DFT results

Co₃Mn₇O₁₁ (space group P2₁), temperature: 300 by Boltzmann equation in r2SCAN+U → mean fractional linewidth ⟨Γ/ω⟩ at T = 300 K from the r2SCAN+U phonon Boltzmann equation 2.70 %, wave-like tunneling fraction of the lattice thermal conductivity at 300 K from the Boltzmann transport equation with r2SCAN+U 25.71 %